{"formula": "ZnBi₂O₄", "sg": "No. 12", "case": "p-type conduction", "xc": "HSE06 + SOC", "absolute Seebeck coefficient S(T = 600 K) at doping level N = 1e+18 cm⁻³ [μV K⁻¹]": 644, "absolute Seebeck coefficient S(T = 600 K) at doping level N = 1e+19 cm⁻³ [μV K⁻¹]": 446, "absolute Seebeck coefficient S(T = 600 K) at doping level N = 1e+20 cm⁻³ [μV K⁻¹]": 255, "absolute Seebeck coefficient S(T = 600 K) at doping level N = 1e+21 cm⁻³ [μV K⁻¹]": 110}
{"formula": "CdKSb", "sg": "No. 129", "case": "electrons in the conduction band", "xc": "r²SCAN + SOC", "remark": "The undoped crystal's own electrons and holes change the coefficient by 10 μV/K or more up to 10¹⁹ per cm³ at 300 K, up to 10²⁰ at 600 K and up to 10²⁰ at 900 K, and the second set's often at heavier doping and lower temperature too. Those values hang on the gap, and on giving electrons and holes the same relaxation time. r2SCAN usually makes a gap too narrow. HSE06 gives these bands a gap of 0.14 eV", "absolute Seebeck coefficient S(T = 600 K) at doping level N = 1e+18 cm⁻³ [μV K⁻¹]": -39, "absolute Seebeck coefficient S(T = 600 K) at doping level N = 1e+19 cm⁻³ [μV K⁻¹]": -45, "absolute Seebeck coefficient S(T = 600 K) at doping level N = 1e+20 cm⁻³ [μV K⁻¹]": -67}